Calculated properties

Compound & Space group & Method & Result \\
\hline
Na2CaHfSe4 & P2/m, no. 10 & r2SCAN shifted to the HSE06 gap & calculated onset above band gap 0.18 eV; onset of direct absorption at 10 per μm 3.17 eV; direct absorption at 589 nm 1.9 per μm; efficiency of an ideal solar cell 0.5 μm thick by direct absorption 21.0 % \\
CsSnI2Br perovskite & P4/mmm, no. 123 & r2SCAN+rVV10 shifted to the HSE06 gap & calculated onset above band gap 0.06 eV; onset of direct absorption at 10 per μm 1.61 eV; direct absorption at 589 nm 24 per μm; efficiency of an ideal solar cell 0.5 μm thick by direct absorption 12.7 % \\
RaPuBr6 & R-3, no. 148 & r2SCAN+rVV10 shifted to the HSE06 gap & calculated onset above band gap 0.00 eV; onset of direct absorption at 10 per μm 2.65 eV; direct absorption at 589 nm 1.2 per μm; efficiency of an ideal solar cell 0.5 μm thick by direct absorption 19.3 % \\
Mn3GeS7 & P1, no. 1 & r2SCAN+rVV10 shifted to the HSE06 gap & calculated onset above band gap 0.40 eV; onset of direct absorption at 10 per μm 1.62 eV; direct absorption at 589 nm 12 per μm; efficiency of an ideal solar cell 0.5 μm thick by direct absorption 21.0 % \\
CsK2AlAs2 & Ibam, no. 72 & r2SCAN+rVV10 shifted to the HSE06 gap & calculated onset above band gap 0.38 eV; onset of direct absorption at 10 per μm 2.16 eV; direct absorption at 589 nm 8.6 per μm; efficiency of an ideal solar cell 0.5 μm thick by direct absorption 21.9 % \\
IrPSe & Pca21, no. 29 & r2SCAN shifted to the HSE06 gap & calculated onset above band gap 0.73 eV; onset of direct absorption at 10 per μm 2.94 eV; direct absorption at 589 nm 0.00 per μm; efficiency of an ideal solar cell 0.5 μm thick by direct absorption 4.4 % \\
PaSbSe4 & C2/m & r2SCAN+rVV10 shifted to the HSE06 gap & calculated onset above band gap 0.59 eV; onset of direct absorption at 10 per μm 2.55 eV; direct absorption at 589 nm 0.91 per μm; efficiency of an ideal solar cell 0.5 μm thick by direct absorption 14.2 % \\
Rb2MnNp2S6 & C2/m, no. 12 & r2SCAN+rVV10 shifted to the HSE06 gap & calculated onset above band gap 0.04 eV; onset of direct absorption at 10 per μm 2.38 eV; direct absorption at 589 nm 0.00 per μm; efficiency of an ideal solar cell 0.5 μm thick by direct absorption 17.9 % \\
CsNaMg2Bi2 & P4mm, no. 99 & r2SCAN+rVV10 shifted to the HSE06 gap & calculated onset above band gap 0.14 eV; onset of direct absorption at 10 per μm 2.09 eV; direct absorption at 589 nm 11 per μm; efficiency of an ideal solar cell 0.5 μm thick by direct absorption 19.2 % \\
NaSn2VBr8 & P2/m, no. 10 & r2SCAN+U+rVV10 shifted to the HSE06 gap & calculated onset above band gap 0.23 eV; onset of direct absorption at 10 per μm 3.08 eV; direct absorption at 589 nm 5.2 per μm; efficiency of an ideal solar cell 0.5 μm thick by direct absorption 21.6 % \\
K2LiAlBi2 & Ibam, no. 72 & r2SCAN shifted to the HSE06 gap with spin–orbit coupling & calculated onset above band gap 0.24 eV; onset of direct absorption at 10 per μm 1.70 eV; direct absorption at 589 nm 24 per μm; efficiency of an ideal solar cell 0.5 μm thick by direct absorption 19.4 % \\
Lu2PbAt2 & P-3m1, no. 164 & r2SCAN+rVV10 shifted to the HSE06 gap & calculated onset above band gap 0.73 eV; onset of direct absorption at 10 per μm 1.20 eV; efficiency of an ideal solar cell 0.5 μm thick by direct absorption 6.0 % \\
AgScSnSe3 & Pnma & r2SCAN+rVV10 shifted to the HSE06 gap & calculated onset above band gap 0.41 eV; onset of direct absorption at 10 per μm 2.01 eV; direct absorption at 589 nm 20 per μm; efficiency of an ideal solar cell 0.5 μm thick by direct absorption 20.8 % \\
NaCuPuS3 & Cmcm, no. 63 & r2SCAN shifted to the HSE06 gap & calculated onset above band gap 0.36 eV; onset of direct absorption at 10 per μm 1.68 eV; direct absorption at 589 nm 34 per μm; efficiency of an ideal solar cell 0.5 μm thick by direct absorption 22.5 % \\
BaLaBi2Se6 & P21/c, no. 14 & r2SCAN+rVV10 shifted to the HSE06 gap & calculated onset above band gap 0.62 eV; onset of direct absorption at 10 per μm 2.18 eV; direct absorption at 589 nm 6.4 per μm; efficiency of an ideal solar cell 0.5 μm thick by direct absorption 14.9 % \\
Rb4KCu3F12 & I4/mmm, no. 139 & r2SCAN shifted to the HSE06 gap & calculated onset above band gap 0.00 eV; onset of direct absorption at 10 per μm 1.98 eV; efficiency of an ideal solar cell 0.5 μm thick by direct absorption 23.9 % \\